Calculated properties

TiPd7 in I4/mmm
functional: PBEsol
unit cell volume (16 atoms): 232.2 Å³

HgCd₂ZnS₄ in P4̄2m, #111
functional: HSE06
conventional cell volume: 192.8 Å³
number of formula units Z: 1

Ga₂SrBa₂ in P3̄m1, #164
functional: MACE-MPA-0 (machine-learned potential)
volume of the unit cell: 193.0 Å³
number of formula units Z: 1
volume per atom: 38.60 Å³

LuLiRb₂Sb₂ in Ibam, #72
functional: r2SCAN
volume of the conventional unit cell (24 atoms): 870.5 Å³
volume per atom: 36.27 Å³

L12 Al₃Lu in Pm3̄m, #221
functional: rev-vdW-DF2
volume of the conventional unit cell (4 atoms): 72.63 Å³

ZnK₂RbCsP₂ in R3m, #160
functional: HSE06
unit cell volume (hexagonal axes, Z = 3): 803.3 Å³

Mg₂OSe in Pmmn, #59
functional: r2SCAN
unit-cell volume (8 atoms): 120.6 Å³

TaFe₂Ag₃O₆ in C2/m, #12
functional: PBE+U
cell volume V: 309.4 Å³
number of formula units Z: 2

MoRu in R3̄m, #166
functional: PBE
conventional cell volume (hexagonal axes): 89.01 Å³
number of formula units Z: 3

WC-type MoN in P6̄m2, #187
functional: LDA
volume of the unit cell: 19.34 Å³
number of atoms in the cell: 2

Ca₃N₂ in P3̄m1, #164
functional: r2SCAN
unit cell volume: 85.65 Å³
number of atoms in the cell: 5

Ti2Ru3Ni2Al3 in C2/m
functional: PBEsol
unit cell volume (Z = 2): 261.3 Å³

GaY₄PS₂ in P2/m, #10
functional: HISS+SOC
unit cell volume (Z = 1): 181.9 Å³

In3AlAs4 in R3m
functional: PBE+D3(BJ)
volume of the unit cell (hexagonal axes, 24 atoms): 655.1 Å³
volume per atom: 27.29 Å³

NbTa₅C₃ in Cm, #8
functional: PBE
unit-cell volume (18 atoms): 251.4 Å³
volume per atom: 13.96 Å³

TaNb3Bi4 in C2
functional: PBEsol
unit cell volume: 364.5 Å³
number of formula units Z: 2
volume per atom: 22.78 Å³

SiGe in P6₃/mmc, #194
functional: SCAN
cell volume: 70.91 Å³
number of formula units Z: 2

orthorhombic CaCl₂ in Pnnm, #58
functional: LDA
volume of the conventional unit cell (Z = 2): 154.7 Å³

AlMn₂RbO₆ in P3̄1c, #163
functional: r2SCAN+rVV10
unit-cell volume (Z = 2): 279.2 Å³

MoTi₄C₅ in R3̄m, #166
functional: r2SCAN
cell volume (hexagonal axes, Z = 3): 304.5 Å³

MoCu₂O₆ in C2, #5
functional: r2SCAN
unit-cell volume (36 atoms): 514.8 Å³

TiHfBr₈ in P2, #3
functional: SevenNet-l3i5+D3(BJ) (machine-learned potential)
volume of the conventional unit cell (10 atoms): 307.2 Å³

NiAuZn3 in P21/m
functional: r2SCAN
conventional cell volume: 137.5 Å³
number of formula units Z: 2
volume per atom: 13.75 Å³

D019 Ir₃W
functional: MACE-MPA-0 (machine-learned potential)
conventional cell volume (Z = 2): 117.3 Å³

SrCo₃P₃O₁₂ in Imma, #74
functional: r2SCAN+U
unit cell volume: 901.4 Å³
number of atoms in the cell: 76

Bi₅In₂Ga₃ in I4̄m2, #119
functional: LDA
unit-cell volume: 658.8 Å³
number of atoms in the cell: 20

CdPb₃Te₄ in Cmmm, #65
functional: BEEF-vdW
volume of the conventional unit cell (16 atoms): 556.7 Å³

TlLiO in Pmmn, #59
functional: HSE06+D3
unit-cell volume (6 atoms): 98.29 Å³

Al₂ZnO₄ spinel
functional: r2SCAN
unit cell volume (56 atoms): 527.5 Å³

layered MoLiO₂ in R3̄m, #166
functional: PET-OMAD-S (machine-learned potential)
conventional cell volume (hexagonal axes, Z = 3): 105.5 Å³

InB₄Sb₅ in R3m, #160
functional: PBEsol
cell volume (hexagonal axes, 30 atoms): 624.3 Å³

SnHf₃ in Pm3̄n, #223
functional: PBEsol
unit cell volume: 168.0 Å³
number of atoms in the cell: 8